DFT results

Task: estimate the r²SCAN result for La3Ni3Ge2 [Cmcm].
Answer: Vzz at the Ge nucleus -2.22 ×10²¹ V/m², Ge-site field-gradient asymmetry parameter 0.38, magnitude of the Ge quadrupole coupling constant 10.5 MHz and position of the highest-frequency peak in the germanium NQR spectrum 1.73 MHz

Task: estimate the r2SCAN+U result for AgCoO3 [P-1].
Answer: Vzz at the Ag nucleus -8.81 ×10²¹ V/m², Ag-site field-gradient asymmetry parameter 0.42, Vzz at the Co nucleus -2.55 ×10²¹ V/m², Co-site field-gradient asymmetry parameter 0.26, magnitude of the Co quadrupole coupling constant 25.9 MHz and position of the highest-frequency peak in the cobalt NQR spectrum 5.51 MHz

Task: estimate the r²SCAN result for Ca3LaCo8P8 [P4/mmm].
Answer: Vzz at the La nucleus -3.00 ×10²¹ V/m², La-site field-gradient asymmetry parameter 0.00, magnitude of the La quadrupole coupling constant 14.9 MHz and position of the highest-frequency peak in the lanthanum NQR spectrum 3.20 MHz

Task: estimate the r²SCAN result for LiRa4Bi3O12 [Im-3m].
Answer: Vzz at the Li nucleus 0.00 ×10²¹ V/m², Vzz at the Ra nucleus -4.18 ×10²¹ V/m², Ra-site field-gradient asymmetry parameter 0.00, Vzz at the Bi nucleus -51.9 ×10²¹ V/m², Bi-site field-gradient asymmetry parameter 0.00 and magnitude of the Bi quadrupole coupling constant 530 MHz

Q: What does r²SCAN give for Ca3PtAl3Ge2 [P-62m]?
A: The Vzz at the Ca nucleus is -0.56 ×10²¹ V/m², the Ca-site field-gradient asymmetry parameter is 0.79, the magnitude of the Ca quadrupole coupling constant is 0.551 MHz, the position of the highest-frequency peak in the calcium NQR spectrum is 0.110 MHz, the Vzz at the Al nucleus is -2.06 ×10²¹ V/m² and the Al-site field-gradient asymmetry parameter is 0.51.

Q: What does r²SCAN give for Pd3BiP [Imma]?
A: The Vzz at the Bi nucleus is 37.8 ×10²¹ V/m², the Bi-site field-gradient asymmetry parameter is 0.56, the magnitude of the Bi quadrupole coupling constant is 386 MHz, the position of the highest-frequency peak in the bismuth NQR spectrum is 62.6 MHz, the Vzz at the P nucleus is -3.42 ×10²¹ V/m² and the P-site field-gradient asymmetry parameter is 0.36.

Task: estimate the r²SCAN result for Sc2NiCuC [P4/mmm].
Answer: Vzz at the C nucleus -1.10 ×10²¹ V/m² and C-site field-gradient asymmetry parameter 0.00

Task: estimate the r²SCAN result for HgWO4 [C2/c].
Answer: Vzz at the W nucleus -15.9 ×10²¹ V/m² and W-site field-gradient asymmetry parameter 0.82

Q: What does r²SCAN give for Y3Mg3Pt2Ag [P-62m]?
A: The Vzz at the Ag nucleus is 2.87 ×10²¹ V/m² and the Ag-site field-gradient asymmetry parameter is 0.00.

Q: What does r²SCAN give for La2ZnZrO6 [R-3]?
A: The Vzz at the O nucleus is -2.06 ×10²¹ V/m², the O-site field-gradient asymmetry parameter is 0.77, the magnitude of the O quadrupole coupling constant is 1.27 MHz and the position of the highest-frequency peak in the oxygen NQR spectrum is 0.350 MHz.

Task: estimate the r²SCAN result for Hf6FeGe2 [P-62m].
Answer: Vzz at the Fe nucleus 2.65 ×10²¹ V/m², Fe-site field-gradient asymmetry parameter 0.00, Vzz at the Ge nucleus 2.87 ×10²¹ V/m², Ge-site field-gradient asymmetry parameter 0.00, magnitude of the Ge quadrupole coupling constant 13.6 MHz and position of the highest-frequency peak in the germanium NQR spectrum 2.27 MHz

Task: estimate the r2SCAN+rVV10 result for Ti2Se3S [Pm].
Answer: Vzz at the S nucleus -0.82 ×10²¹ V/m², S-site field-gradient asymmetry parameter 0.82, magnitude of the S quadrupole coupling constant 1.38 MHz and position of the highest-frequency peak in the sulfur NQR spectrum 0.765 MHz

Q: What does r²SCAN give for BaPt5Ge2 [Immm]?
A: The Vzz at the Ba nucleus is 3.34 ×10²¹ V/m², the Ba-site field-gradient asymmetry parameter is 0.64, the magnitude of the Ba quadrupole coupling constant is 19.1 MHz, the position of the highest-frequency peak in the barium NQR spectrum is 10.2 MHz, the Vzz at the Ge nucleus is 9.38 ×10²¹ V/m² and the Ge-site field-gradient asymmetry parameter is 0.08.

Q: What does r²SCAN give for Ru2MnGe [P4/mmm]?
A: The Vzz at the Ru nucleus is 2.42 ×10²¹ V/m², the Ru-site field-gradient asymmetry parameter is 0.43, the magnitude of the Ru quadrupole coupling constant is 26.9 MHz, the position of the highest-frequency peak in the ruthenium NQR spectrum is 7.81 MHz, the Vzz at the Mn nucleus is -2.65 ×10²¹ V/m² and the Mn-site field-gradient asymmetry parameter is 0.00.

Task: estimate the r²SCAN result for Nb2NiB3 [Fmmm].
Answer: Vzz at the Ni nucleus -2.24 ×10²¹ V/m², Ni-site field-gradient asymmetry parameter 0.98, magnitude of the Ni quadrupole coupling constant 8.77 MHz and position of the highest-frequency peak in the nickel NQR spectrum 5.04 MHz

Q: What does r²SCAN give for Ag5Ga2Sn2 [P-1]?
A: The Vzz at the Ga nucleus is -5.00 ×10²¹ V/m², the Ga-site field-gradient asymmetry parameter is 0.21, the magnitude of the Ga quadrupole coupling constant is 20.7 MHz, the position of the highest-frequency peak in the gallium NQR spectrum is 10.4 MHz, the Vzz at the Sn nucleus is -11.6 ×10²¹ V/m² and the Sn-site field-gradient asymmetry parameter is 0.18.